Computed values

PBEsol+DMFT predicts that GaNiCo8W2 in P3m1, trigonal has an electronic specific heat coefficient of 77.30 mJ/(mol K²). a learned potential, harmonic, on a structure that the potential relaxed and DFT didn't gives HfY5N5 in C2/m, monoclinic (element: N) an edge ratio ν_high/ν_low of the lowest-lying vibrational band gap predicted by an ML potential (1 for a gapless spectrum) of 1.1, an E_ZP (ML potential) of 54.1 meV atom⁻¹, a vibrational entropy at 298 K by a learned potential of 243 J/(mol K), a nitrogen phonon band centre from a machine-learned interatomic potential of 425 cm^-1 and a single-axis rms vibrational amplitude of nitrogen at 298 K with a machine learning interatomic potential of 0.068 Å. r²SCAN predicts that Ba2WO5 in Pnma has a vib. entropy (50 K) of 24.8 J/(mol K), a vib. entropy (100 K) of 71.2 J/(mol K), a vib. entropy (200 K) of 149.6 J/(mol K), a vib. entropy (298 K) of 208.8 J/(mol K), a vib. entropy (600 K) of 332.0 J/(mol K) and a vib. entropy (1000 K) of 430.4 J/(mol K). r²SCAN predicts that AuTi2C in Cmcm, orthorhombic has a distance to the convex hull of 1 meV atom⁻¹, a cohesive energy of 5.87 eV per atom, a density of states at the Fermi energy of 0.66 per eV per atom, a γ_bare of 6.20 mJ/(mol K²), a mass per unit volume of 9.21 g cm⁻³ and a ΔE_f with SOC of -0.783 eV per atom. PBEsol+DMFT predicts that Rh3Cr in Pm-3m, cubic has an electronic specific heat coefficient of 35.972 mJ/(mol K²). r²SCAN predicts that PtCoFe4Si2 in P-4m2, tetragonal has a distance to the convex hull of 37 meV atom⁻¹, a cohesive energy of 5.13 eV per atom, a density of states at the Fermi energy of 0.21 per eV per atom, a γ_bare of 3.92 mJ/(mol K²), a mass per unit volume of 9.44 g cm⁻³ and a ΔE_f with SOC of -0.325 eV per atom. PET-MAD, harmonic, at constant volume, on a structure that the potential relaxed and DFT didn't predicts that Ta2MgO5 in Cmc2_1, orthorhombic has a constant-volume heat capacity C_V at 298 K (MLIP, harmonic approximation) of 149.6 J/(mol K). PBEsol+DMFT predicts that GaCr in P2_13, cubic (remark: not the ground state) has an electronic specific heat coefficient of 17.050 mJ/(mol K²). r2SCAN+rVV10 predicts that BiMgO2F in P4mm has a vib. entropy (50 K) of 11.5 J/(mol K), a vib. entropy (100 K) of 34.0 J/(mol K), a vib. entropy (200 K) of 78.0 J/(mol K), a vib. entropy (298 K) of 114.5 J/(mol K), a vib. entropy (600 K) of 191.5 J/(mol K) and a vib. entropy (1000 K) of 253.0 J/(mol K). PBEsol+DMFT gives SnPd in Pnma, orthorhombic an electronic specific heat coefficient of 1.094 mJ/(mol K²). r²SCAN predicts that ErFe2B2 in I4/mmm has a C_V at 50 K of 16.0 J/(mol K), a C_V at 100 K of 44.0 J/(mol K), a C_V at 200 K of 82.5 J/(mol K), a C_V at 298 K of 101.0 J/(mol K), a C_V at 600 K of 118.0 J/(mol K) and a C_V at 1000 K of 122.0 J/(mol K). PBEsol predicts that CuMo3 in Cmmm, orthorhombic has a min. optical phonon freq. at Γ (imag. as negative) of 71.08 cm^-1, a mean linear expansion coefficient α at 300 K of 7.390 ×10⁻⁶ K⁻¹, a Grüneisen parameter at 300 K of 1.961, a heat capacity C_p at 300 K of 96.44 J/(mol K) and a S_298.15 of 125.12 J/(mol K). r²SCAN gives PtRuCa2N in P4/mmm, tetragonal a distance to the convex hull of 134 meV atom⁻¹, a cohesive energy of 4.85 eV per atom, a density of states at the Fermi energy of 0.39 per eV per atom, a γ_bare of 4.65 mJ/(mol K²), a mass per unit volume of 7.25 g cm⁻³ and a ΔE_f with SOC of -0.636 eV per atom. r2SCAN+rVV10 gives LaAsSe in Cmce, orthorhombic a distance to the convex hull of 20 meV atom⁻¹, a cohesive energy of 5.12 eV per atom, a density of states at the Fermi energy of 0.001 per eV per atom, a γ_bare of 0.006 mJ/(mol K²) and a mass per unit volume of 6.37 g cm⁻³. r²SCAN predicts that Pd5Bi2 in Cccm has a distance to the convex hull of 27 meV atom⁻¹, a cohesive energy of 3.81 eV per atom, a density of states at the Fermi energy of 0.49 per eV per atom, a γ_bare of 8.12 mJ/(mol K²), a mass per unit volume of 12.43 g cm⁻³ and a ΔE_f with SOC of -0.173 eV per atom. PBEsol+DMFT predicts that ordered Hf1.5Ti0.5Pt3 in Amm2, orthorhombic has an electronic specific heat coefficient of 6.335 mJ/(mol K²).